Computed values

Calculations on TiPd in P4/mmm, tetragonal with DFT-r2SCAN yield an interband ε2 (3 eV) of 12 and an interband ε2 (5 eV) of 11.
With r2SCAN+SOC, we obtain for electron carriers in MoO3 in P4/nmm, tetragonal (remark: The undoped crystal's own electrons and holes change the coefficient by 10 μV/K or more up to 10¹⁹ per cm³ at 300 K, up to 10²⁰ at 600 K and up to 10²⁰ at 900 K, and the second set's often at heavier doping and lower temperature too. Those values hang on the gap, and on giving electrons and holes the same relaxation time. r2SCAN usually makes a gap too narrow. HSE06 gives these bands a gap of 0.82 eV) a Seebeck coefficient at 900 K (doping 1e+18 per cm³) of -100 μV/K, a Seebeck coefficient at 900 K (doping 1e+19 per cm³) of -102 μV/K, a Seebeck coefficient at 900 K (doping 1e+20 per cm³) of -113 μV/K and a Seebeck coefficient at 900 K (doping 1e+21 per cm³) of -40 μV/K.
Calculations on AlAm2TaO6 in I4/m with DFT-r2SCAN yield a volume of 11.8 Å³ per atom.
With DFT-r2SCAN, we obtain for the point defect V_Cu^0 in Sr2Cu2ZnO2S2 in I4/mmm, tetragonal (Cu-rich) a unrelaxed formation energy of -0.03 eV.
With DFT-r2SCAN, we obtain for Cr4AuGaC2 in P-6m2, hexagonal a sizes of spin moments (with spin-orbit coupling, Cr) of 1.94 μB and a net spin moment (with spin-orbit coupling) of 0.32 μB per formula unit.
Calculations on Pd3Zn2Al2 in R-3m, rhombohedral with WC (remark: doubtful: it includes the strain energy of another functional's geometry) yield a formation energy of -0.61 eV per atom.
With DFT-r2SCAN, we obtain for Cs3BiF6 in P2_1/c, monoclinic a nearest neighbours (Bi–F) of 2.27 Å and a nearest neighbours (Cs–F) of 2.89 Å.
Calculations on BaPbO2 in P4/mmm, tetragonal with DFT-PBEsol yield an elastic constant C13 of 53.26 GPa, an elastic constant C33 of 166.3 GPa, an elastic constant C44 of 34.47 GPa, a Poisson's ratio (Hill average) of 0.303, a longitudinal speed of sound in a polycrystal of 4.134 km/s and a transverse speed of sound in a polycrystal of 2.197 km/s.
Calculations on the point defect Zn_Li in Na3As-type Li3P (site 2b at 0 0 0.25) with DD-RSH-CAM yield a transition level above valence band (+1/0) of 1.65 eV and a transition level below conduction band (+1/0) of 0.04 eV.
Calculations on ordered Cd0.75Zn0.25S0.75Te0.25 in P3m1, trigonal (-3% biaxial strain in the (0001) plane) with BEEF-vdW yield a volume of 26.4 Å³ per atom.
With DFT-PBEsol, we obtain for Y3AlN4 in R-3m, rhombohedral a volume of 12.8 Å³ per atom.
Calculations on InTeS in P21/c with r2SCAN+rVV10 yield a bulk modulus of 37 GPa.
Calculations on Ti2Co4Ga3 in P-3m1, trigonal with DFT-r2SCAN yield a log moment slope with log volume of 1.37 and a hydrostatic bulk modulus of 158 GPa.
With r2SCAN with HSE06 band edges, we obtain for antisite bismuth on the aluminum sublattice in Al5 Bi3 O12 in Ia-3d (16a position with (x, y, z) = (0, 0, 0)) (remark: further charges may be stable) a transition level above valence band (+2/0) of 1.32 eV and a transition level below conduction band (+2/0) of 3.04 eV.
Calculations on Ca3Pt2As4 in C2/m, monoclinic with DFT-r2SCAN (remark: metallic, and in good metals electrons carry most of the heat) yield a bulk over shear modulus of 2.14, a longitudinal sound speed of 4.26 km/s, a transverse sound speed of 2.28 km/s, a mean sound speed of 2.55 km/s, a Debye temperature of 272 K and a minimum lattice thermal conductivity of 0.63 W/(m K).
With DFT-r2SCAN, we obtain for LaCuAuSi2 in I-4m2, tetragonal a colour CIELAB (L*) of 74, a colour CIELAB (a*) of -1, a colour CIELAB (b*) of -3 and a colour CIELAB (C*) of 3.